{"compound": "Pu3MgAu4", "space_group": "Pmmm, no. 47", "method": "DFT-r2SCAN", "magnetic moment per formula unit [μB]": 0.00}